* rock-salt magnesium selenide (Fm-3m), Br_Se: r²SCAN with HSE06 band edges (remark: further charges may be stable) (+1/0) defect level above the top of the valence band 2.64 eV, (+1/0) defect level below the bottom of the conduction band 0.01 eV
* trigonal Zr3NbAl2 (P-3m1): r2SCAN K_0 118 GPa
* Ba4Hf3O10 (I4/mmm), electrons: HSE06 + spin-orbit coupling absolute Seebeck coefficient S(T = 900 K) at doping level N = 1e+18 cm⁻³ -691 uV/K, absolute Seebeck coefficient S(T = 900 K) at doping level N = 1e+19 cm⁻³ -493 uV/K, absolute Seebeck coefficient S(T = 900 K) at doping level N = 1e+20 cm⁻³ -300 uV/K, absolute Seebeck coefficient S(T = 900 K) at doping level N = 1e+21 cm⁻³ -120 uV/K
* orthorhombic PbLa3VO8 (Cmcm): r2SCAN electron Fröhlich coupling constant 5.66, average LO phonon energy 51 meV